Simulation summary

With HSE06 hybrid DFT, we obtain for C on N's site in K-phase YSiO2N (space group C2/c) (site 8f at 0.04 0.05 0.87) (remark: By its imaginary polar vibration the perfect crystal would distort at 0 K, and these numbers are for the undistorted form) an ε(3+/2+) − E_v of 1.31 eV, an E_c − ε(3+/2+) of 4.46 eV, an ε(0/-) − E_v of 2.32 eV and an E_c − ε(0/-) of 3.45 eV.